First-principles data

Within PBEsol, Co2RhAl3 [P-3m1, no. 164] (remark: doubtful) is found to have a density of states within about 0.4 eV of the Fermi energy of 0.386 states/eV per atom.
Sr3PtCd5 [C2, no. 5] was studied in r2SCAN, where its ρ equals 6.86 g cm⁻³, its cohesive energy (E_coh) equals 2.28 eV atom⁻¹ and its DOS at the Fermi level equals 0.59 per eV per atom.